Simulation summary

- trigonal RbCaAcCl6 (rubidium calcium actinium chloride) (P-31c, trigonal): r²SCAN+rVV10 4p orbital population per Rb atom (occupied states) 6.0, centroid of the occupied Rb 4p PDOS (E_VBM = 0) -7.93 eV, 6d orbital population per Ac atom (occupied states) 1.5, 5f orbital population per Ac atom (occupied states) 0.5, centroid of the occupied Ac 5f PDOS (E_VBM = 0) -0.69 eV, 3p orbital population per Cl atom (occupied states) 5.6
- monoclinic Cs2YPaSe4 (cesium yttrium protactinium selenide) (P2/m, monoclinic): r²SCAN+rVV10 4p orbital population per Se atom (occupied states) 4.8, normalized first moment of the occupied Se 4p projected density of states about E_F -3.80 eV
- cubic Mg6Sb2PN (Fm-3m, cubic): r²SCAN 2p orbital population per N atom (occupied states) 5.0, centroid of the occupied N 2p PDOS (E_VBM = 0) -3.74 eV
- C12H14Cl2N2O2 (C2/c): r²SCAN+rVV10 2p orbital population per C atom (occupied states) 2.7, centroid of the occupied C 2p PDOS (E_VBM = 0) -4.80 eV, 1s orbital population per H atom (occupied states) 0.7, centroid of the occupied H 1s PDOS (E_VBM = 0) -5.72 eV, 2p orbital population per O atom (occupied states) 4.7, centroid of the occupied O 2p PDOS (E_VBM = 0) -2.89 eV
- CaPd4Bi2 (P42/mnm): r²SCAN 4d orbital population per Pd atom (occupied states) 9.4, normalized first moment of the occupied Pd 4d projected density of states about E_F -2.73 eV, 6s orbital population per Bi atom (occupied states) 1.7, normalized first moment of the occupied Bi 6s projected density of states about E_F -11.40 eV, 6p orbital population per Bi atom (occupied states) 3.6, normalized first moment of the occupied Bi 6p projected density of states about E_F -3.29 eV
- monoclinic La5Nb2O12 (lanthanum niobium oxide) (C2/m, monoclinic): r²SCAN 2p orbital population per O atom (occupied states) 4.8, centroid of the occupied O 2p PDOS (E_VBM = 0) -3.99 eV
- rhombohedral La-Ru-Rh-Au compound La6Ru2RhAu (R3, rhombohedral): r²SCAN 4d orbital population per Rh atom (occupied states) 8.3, normalized first moment of the occupied Rh 4d projected density of states about E_F -2.74 eV, 5d orbital population per Au atom (occupied states) 9.5, normalized first moment of the occupied Au 5d projected density of states about E_F -5.32 eV
- La5CdSi2 (I4/mcm): r²SCAN 5d orbital population per La atom (occupied states) 2.2, normalized first moment of the occupied La 5d projected density of states about E_F -1.30 eV, 4f orbital population per La atom (occupied states) 0.1, normalized first moment of the occupied La 4f projected density of states about E_F -1.05 eV, 4d orbital population per Cd atom (occupied states) 9.9, normalized first moment of the occupied Cd 4d projected density of states about E_F -8.66 eV